Computed values

Q: What does r2SCAN give for Zr5Ti5Sn6 in Amm2?
A: The cell volume is 660.5 Å³ and the number of formula units Z is 2.

Q: What does PBEsol+U give for Cu2CrO2 in P-3m1 (remark: not the ground state)?
A: The cell volume is 55.54 Å³ and the number of atoms in the cell is 5.

Q: What does HSE06 give for Ni6Al5Sn in Cmmm?
A: The cell volume is 296.6 Å³, the number of formula units Z is 2 and the volume per atom is 12.36 Å³.

Q: What does r2SCAN give for Ir4P4Se3S in R3?
A: The cell volume (hexagonal axes) is 583.8 Å³ and the number of formula units Z is 3.

Task: estimate the r2SCAN result for CoP3 in Im-3.
Answer: cell volume (Z = 8) 454.7 Å³

Q: What does r2SCAN give for BaOs2O6 in P63/mcm?
A: The cell volume (18 atoms) is 273.8 Å³ and the volume per atom is 15.21 Å³.

Q: What does r2SCAN+rVV10 give for Sr2NiP in R3m?
A: The cell volume (hexagonal axes) is 336.0 Å³ and the number of atoms in the cell is 12.

Q: What does r2SCAN+U+rVV10 give for CsCoFe2Cl8 in P-1?
A: The cell volume (Z = 1) is 326.8 Å³.